DFT results

Formula & Symmetry & Case & Method & Remark & Result \\
\hline
Ag$_3$ZnF$_8$ & Cm & - & DFT-r2SCAN & - & calculated electronic band gap 0.53 eV \\
Ti$_4$Pd$_4$Au$_3$ & I4/mmm & - & EAM (force field) & doubtful: it relaxed to a cell whose proportions differ from the given one's by over 8%; without LO-TO splitting & top zone-centre optical mode 219 cm-1 \\
CePdSn & P-62m & - & DFT-r2SCAN & - & 5d-projected local density of states at the Fermi level per eV per cerium atom 0.33; 4f-projected local density of states at the Fermi level per eV per cerium atom 0.19; 4d-projected local density of states at the Fermi level per eV per palladium atom 0.085; 5s-projected local density of states at the Fermi level per eV per tin atom 0.026; 5p-projected local density of states at the Fermi level per eV per tin atom 0.16 \\
C$_{15}$H$_{18}$Cl$_2$S$_2$ & C2/c & - & r²SCAN+rVV10 shifted to the HSE06 gap & - & photon energy hν at the 1 per micron onset of direct absorption 4.46 eV; calculated optical absorption onset relative to E$_g$ 0.05 eV; photon energy hν at the 10 per micron onset of direct absorption 4.60 eV; coefficient of direct absorption for 589 nm light 0.00 per μm; ideal solar cell efficiency for a 0.5 μm thick absorber with direct absorption only 0.0 % \\
L12 NbCo$_3$ & - & - & DFT-r2SCAN & - & mean density of states in a window of roughly ±0.2 eV centred on E$_F$ 0.769 states/eV per atom; mean Fermi velocity ⟨v$_F$⟩ 2.947 10⁵ m/s \\
calcium-ferrite-type CaGa2O4 & Pnma & - & DFT-r2SCAN & - & energy above the convex hull 8 meV atom⁻¹; energy of cohesion 5.18 eV/atom; mass per unit volume 5.63 g/cm^3 \\
KLaO2 & R-3m & at 300 K & DFT-r2SCAN & - & lattice thermal conductivity (κ$_l$) along [100] 5.8 W/m·K; lattice thermal conductivity along the b axis 5.8 W/m·K; κ$_L$ along c 2.5 W/m·K \\
FePdSb$_4$ & P2$_1$/c & - & r²SCAN+rVV10 & - & magnetic moment per atom 0.00 μ_B/atom \\
YCuGe & P6$_3$/mmc & - & DFT-r2SCAN & - & 4p-projected electron count per Ge site in the occupied bands 3.5; occupied Ge 4p band center relative to the Fermi level -2.78 eV \\
CsCoTiSe3 & P21/m & - & r²SCAN+rVV10 & - & shortest Co–Se distance 2.37 Å; shortest Ti–Se distance 2.52 Å; shortest Cs–Se distance 3.48 Å \\
LaPd$_2$SiP & I4mm & - & DFT-r2SCAN & - & unscreened Drude plasma frequency ħω_p 4.57 eV; lowest principal unscreened plasma frequency 4.17 eV; energy of the lowest-lying plasmon 14.85 eV; interband absorption onset energy 0.32 eV; absorptance averaged over the solar spectrum in the opaque limit 51 %; T$_{vis}$ of a 10 nm film 33 % \\
Gd$_3$AlTa$_4$O$_{12}$ & Pm & - & DFT-HSE06 & the magnetic order is undecided & largest site-resolved magnetic moment 6.86 μB; saturation magnetisation μ_0M_s 0.33 T; energy of the lowest non-ferromagnetic order relative to the ferromagnetic state -1 meV per magnetic atom \\
L12 NbRu$_3$ & - & $\mathrm{Ge_{Nb}}$, 25% Ge & HISS & - & mean density of states in a window of roughly ±0.4 eV centred on E$_F$ 0.731 states/eV per atom \\
LuScCu$_2$O$_2$Se$_2$ & P4mm & -4.5% uniaxial strain along [110] & DFT-HSE06 & - & calculated minimum direct band gap 2.394 eV; median energy of optical transitions 6.413 eV \\
MoRuGe & F-43m & - & r²SCAN+rVV10 & - & mass per unit volume 9.01 g/cm^3; energy above the lowest-energy combination of other phases 78 meV atom⁻¹; energy of cohesion 5.72 eV/atom; density of states at the Fermi energy 0.07 per eV per atom \\
Ag$_2$CuAsSe$_4$ & I$\bar{4}$ & negative charge carriers (e⁻) & HSE06 with spin–orbit coupling & - & thermopower S with 1e+18 carriers/cm³ at 900 K -175 μV K⁻¹; thermopower S with 1e+19 carriers/cm³ at 900 K -254 μV K⁻¹; thermopower S with 1e+20 carriers/cm³ at 900 K -170 μV K⁻¹; thermopower S with 1e+21 carriers/cm³ at 900 K -83 μV K⁻¹ \\
RbGaZrCl6 & P-31c & - & r²SCAN+rVV10 shifted to the HSE06 gap & - & n$_∞$ 1.84; electronic contribution to the dielectric constant 3.39; index of refraction n for 589 nm light 1.92; long-wavelength Δn 0.113; optical birefringence at 589 nm 0.164; Abbe number V$_d$ 12 \\
InAl$_2$P$_3$ & Cc & $\mathrm{P_{i}}$, in the growth that favours it most & r²SCAN with HSE06 band edges & further charges may be stable & formation energy for E$_F$ in the middle of the band gap 3.31 eV \\
Ta$_2$MnB$_2$ & Immm & - & DFT-r2SCAN & - & largest magnetic moment from the spin density integrated over an atomic sphere 2.02 μB \\
Hf$_2$RhGe & P2$_1$/m & - & DFT-r2SCAN & - & mean imaginary dielectric constant ε₂ due to interband transitions at wavelengths of 800 to 2500 nm 34 \\
Na$_3$BiSe$_4$ & I$\bar{4}$3m & - & r²SCAN+rVV10 & - & mass per unit volume 4.76 g/cm^3; energy above the lowest-energy combination of other phases 156 meV atom⁻¹; energy of cohesion 2.86 eV/atom \\
Y$_2$Ni$_2$AlGa$_3$ & Cm & - & r²SCAN+rVV10 & - & mean atomic volume 17.1 A^3/atom \\
C$_{16}$H$_9$ClO$_4$ & P$\bar{1}$ & - & r²SCAN+rVV10 & - & average QTAIM charge of C 0.26 e; average QTAIM charge of H 0.09 e; average QTAIM charge of O -1.20 e; average QTAIM charge of Cl -0.24 e \\
C10H14N2O8P2Zn2 & P21/c & - & r²SCAN+rVV10 & - & hydrostatic pressure coefficient of the energy gap -26.3 meV/GPa; calculated slope of E$_g$ versus the natural logarithm of volume 0.55 eV; calculated dE_g^dir/d ln V 0.54 eV; bulk modulus 20.9 GPa \\
PtCoNi & P3m1 & - & DFT-PBEsol & - & magnetic moment per atom 0.95 μ_B/atom \\
Ga2AlSn & R-3m & - & DFT-r2SCAN & - & 400–700 nm absorption cross section per volume of a sphere in water in the small-particle limit 4.9 μm²/μm³; 700–1350 nm absorption cross section per volume of a sphere in water in the small-particle limit 1.1 μm²/μm³ \\
Ga$_2$C & P6$_3$/mmc & - & SevenNet-0 (machine-learned potential) & - & mean atomic volume 14.2 A^3/atom \\
Nb$_2$HgZn$_5$ & P4/mmm & (001) surface & DFT-r2SCAN & - & r²SCAN adsorption energy E$_{ads}$ of molecularly adsorbed CH$_4$ -0.19 eV \\
Ge6Si5C3 & Cm & at 8 GPa & DFT-PBEsol & - & mean density of states in a window of roughly ±0.4 eV centred on E$_F$ 0.108 states/eV per atom \\
CaFeOSe & Pnma & - & DFT-r2SCAN & - & α$_V$/3 at room temperature (r2SCAN, full QHA) 9.4 ppm/K; fraction of the positive contribution to thermal expansion canceled by modes with negative Grüneisen parameters at room temperature (r2SCAN) 7 % \\
Cs$_2$PdH$_4$ & P4$_2$/mnm & +1.2% uniaxial strain along [001] & DFT-r2SCAN & - & min. optical phonon freq. at Γ (imag. as negative) 32.31 cm-1; relative permittivity ε$_r$ (electronic contribution, averaged over directions) 2.776; direction-averaged n(0) 1.666; linear birefringence (e-ray index minus o-ray index) 0.017 \\
Ca$_3$Pb(CO$_3$)$_4$ & R32 & - & DFT-r2SCAN & - & calculated direct gap E$_g$^dir 4.91 eV; calculated band gap with SOC 3.96 eV \\